Simulation summary

Q: What does r2SCAN give for an Ag<sub>i</sub> center in germania (I4/m, No. 87) (remark: may include the filling of a band)?
A: The binding energy of one added Ag atom is -1.65 eV.